Simulation summary

Q: What does DFT (r2SCAN) give for GaGe3N5 (Pm) (no spin)?
A: The formation energy from the elements is -0.2 eV/atom.

Task: estimate the DFT (PBEsol) result for the (100) facet of BaYb2NiO5 (Immm) (5.5 Å thick) (remark: doubtful: the cells may be in different spin or electronic states, so their differences needn't come from the stated change; 4f moments left out).
Answer: net magnetization 0.2 μ_B/atom